Simulation summary

Ti₂AuGa (Cmmm, no. 65) | DFT (r2SCAN) | energy above the ground-state hull: 9 meV per atom | atomisation energy per atom: 4.40 eV/atom | density of states at the Fermi level: 0.53 per eV per atom | unrenormalized Sommerfeld coefficient γ_0: 5.00 mJ/(mol K²) | D_calc: 9.23 g/cc | formation energy E_f calculated with spin–orbit coupling (SOC): -0.518 eV/atom
Ta₂Co (I4/mcm, no. 140), -3% uniaxial strain along [110] | PBEsol+DMFT | electronic specific-heat coefficient γ: 6.144 mJ/(mol K²)
SrMg₆Sn₆ (Immm, no. 71) | DFT (r2SCAN) | energy above the ground-state hull: 119 meV per atom | atomisation energy per atom: 2.63 eV/atom | density of states at the Fermi level: 0.45 per eV per atom | unrenormalized Sommerfeld coefficient γ_0: 13.9 mJ/(mol K²) | D_calc: 4.79 g/cc | formation energy E_f calculated with spin–orbit coupling (SOC): -0.201 eV/atom
CdZnTe₂ (P3m1, no. 156) | r2SCAN+rVV10 | vibrational entropy S_vib at T = 50 K: 35.2 J/(mol K) | vibrational entropy S_vib at T = 100 K: 79.6 J/(mol K) | vibrational entropy S_vib at T = 200 K: 140.0 J/(mol K) | vibrational entropy S_vib at T = 298 K: 178.0 J/(mol K) | vibrational entropy S_vib at T = 600 K: 246.8 J/(mol K) | vibrational entropy S_vib at T = 1000 K: 297.2 J/(mol K)
SrIn6Sn4 (P-6m2) | DFT (r2SCAN) | energy above the ground-state hull: 122 meV per atom | atomisation energy per atom: 2.72 eV/atom | density of states at the Fermi level: 0.50 per eV per atom | unrenormalized Sommerfeld coefficient γ_0: 12.9 mJ/(mol K²) | D_calc: 6.48 g/cc | formation energy E_f calculated with spin–orbit coupling (SOC): -0.067 eV/atom
FeTeS (P2/m) | PBEsol+DMFT | electronic specific-heat coefficient γ: 7.803 mJ/(mol K²)
CrV₂MoN₄ (P3̄m1, no. 164), +1% biaxial strain in the (0001) plane | PBEsol+DMFT | electronic specific-heat coefficient γ: 11.056 mJ/(mol K²)
PtWCl₆ (C2/m, no. 12) | PET-MAD, harmonic, on a structure that the potential relaxed and DFT didn't | ω_upper/ω_lower of the lowest phonon gap (MLIP, 1 if none): 1.06 | zero-point energy from a machine-learned potential: 36.1 meV per atom | vibrational entropy at 298 K from a machine-learning potential: 268.0 J/(mol K)
scandium (Sc) (R3̄m, no. 166) | DFT (r2SCAN) | energy above the ground-state hull: 21 meV per atom | atomisation energy per atom: 4.01 eV/atom | density of states at the Fermi level: 0.78 per eV per atom | unrenormalized Sommerfeld coefficient γ_0: 1.84 mJ/(mol K²) | D_calc: 2.99 g/cc; vs lab value: Sc (P63/mmc): Sommerfeld coefficient 10.7 mJ/(mol K²) (low-temperature calorimetry); Sc (hcp, P63/mmc): cohesive energy 3.9 eV per atom; Sc (hex, P63/mmc): density 2.99 g/cm³
Sc₄Mn₂Zn₃C₃ (C2/c, no. 15) | DFT (r2SCAN) | energy above the ground-state hull: 70 meV per atom | atomisation energy per atom: 4.56 eV/atom | density of states at the Fermi level: 0.27 per eV per atom | unrenormalized Sommerfeld coefficient γ_0: 7.6 mJ/(mol K²) | D_calc: 4.93 g/cc
TaPd₃ (P6₃/mmc, no. 194) | PBEsol+DMFT | electronic specific-heat coefficient γ: 5.052 mJ/(mol K²)
YMg2Ga (P4/mmm) | DFT (r2SCAN) | energy above the ground-state hull: 114 meV per atom | atomisation energy per atom: 2.92 eV/atom | density of states at the Fermi level: 0.44 per eV per atom | unrenormalized Sommerfeld coefficient γ_0: 4.12 mJ/(mol K²) | D_calc: 3.85 g/cc
LaY₂Co₂B₂O₃ (I4/mmm, no. 139) | PBEsol+DMFT | electronic specific-heat coefficient γ: 7.89 mJ/(mol K²)
La₄RhAu₃ (Pmm2, no. 25) | DFT (r2SCAN) | energy above the ground-state hull: 4 meV per atom | atomisation energy per atom: 4.80 eV/atom | density of states at the Fermi level: 0.70 per eV per atom | unrenormalized Sommerfeld coefficient γ_0: 13.12 mJ/(mol K²) | D_calc: 9.68 g/cc | formation energy E_f calculated with spin–orbit coupling (SOC): -0.895 eV/atom
LaTcSi (P4/nmm) | DFT (r2SCAN) | energy above the ground-state hull: 0.0 meV per atom | atomisation energy per atom: 5.59 eV/atom | density of states at the Fermi level: 0.52 per eV per atom | unrenormalized Sommerfeld coefficient γ_0: 3.69 mJ/(mol K²) | D_calc: 6.67 g/cc
LiPuAs₂ (Pm, no. 6) | DFT (r2SCAN) | energy above the ground-state hull: 0.0 meV per atom | atomisation energy per atom: 3.65 eV/atom | density of states at the Fermi level: 0.13 per eV per atom | unrenormalized Sommerfeld coefficient γ_0: 1.20 mJ/(mol K²) | D_calc: 8.16 g/cc | formation energy E_f calculated with spin–orbit coupling (SOC): -1.003 eV/atom
Mn₂Au₆In (C2/m, no. 12) | DFT (r2SCAN) | energy above the ground-state hull: 42 meV per atom | atomisation energy per atom: 3.49 eV/atom | density of states at the Fermi level: 0.36 per eV per atom | unrenormalized Sommerfeld coefficient γ_0: 7.65 mJ/(mol K²) | D_calc: 14.73 g/cc | formation energy E_f calculated with spin–orbit coupling (SOC): -0.233 eV/atom
strontium pernitride (SrN2) (I4/mmm, no. 139) | DFT (r2SCAN) | lowest ω_opt(Γ) (< 0 if imaginary): 247.7 cm⁻¹ | directionally averaged linear coefficient of thermal expansion (CTE) at 300 K: 16.26 ppm/K | in-plane (⊥ c) coefficient of linear thermal expansion at 300 K: 19.65 ppm/K | linear thermal expansion coefficient parallel to the c axis at 300 K: 9.483 ppm/K | Grüneisen γ(300 K): 1.658 | heat capacity C_p at 300 K: 62.22 J/(mol K)
K₆SnF₁₂ (R3̄, no. 148) | DFT (r2SCAN) | energy above the ground-state hull: 54 meV per atom | atomisation energy per atom: 3.62 eV/atom | density of states at the Fermi level: 0.68 per eV per atom | unrenormalized Sommerfeld coefficient γ_0: 30.6 mJ/(mol K²) | D_calc: 2.65 g/cc | formation energy E_f calculated with spin–orbit coupling (SOC): -2.624 eV/atom
Mn₅Co₆Ga (Cmmm, no. 65) | DFT (r2SCAN) | energy above the ground-state hull: 53 meV per atom | atomisation energy per atom: 4.09 eV/atom | density of states at the Fermi level: 0.59 per eV per atom | unrenormalized Sommerfeld coefficient γ_0: 16.7 mJ/(mol K²) | D_calc: 8.45 g/cc
non-crystalline SiO₁.₈₅₄N₀.₀₉₈ | r2SCAN+rVV10 (remark: a learned potential made the glass; the cells have voids) | S_vib(300 K): 1.61 k_B per atom | zero point energy E_ZP: 106 meV per atom
InGeSe₃ (P3̄1m, no. 162) | r2SCAN+rVV10 | constant-volume heat capacity (Cv, 50 K): 46.5 J/(mol K) | constant-volume heat capacity (Cv, 100 K): 86.0 J/(mol K) | constant-volume heat capacity (Cv, 200 K): 111.5 J/(mol K) | constant-volume heat capacity (Cv, 298 K): 118.5 J/(mol K) | constant-volume heat capacity (Cv, 600 K): 123.0 J/(mol K) | constant-volume heat capacity (Cv, 1000 K): 124.0 J/(mol K)
MgHf₃N₄ (Pm3̄m, no. 221) | r2SCAN, harmonic, at constant volume | harmonic phonon specific heat C_ph at 298 K using the r2SCAN functional: 153.6 J/(mol K)
SrHg (Pm3̄m, no. 221) | DFT (PBEsol) | directionally averaged linear coefficient of thermal expansion (CTE) at 300 K: 23.03 ppm/K | Grüneisen γ(300 K): 1.694 | heat capacity C_p at 300 K: 51.92 J/(mol K) | absolute entropy at 298.15 K: 108.52 J/(mol K)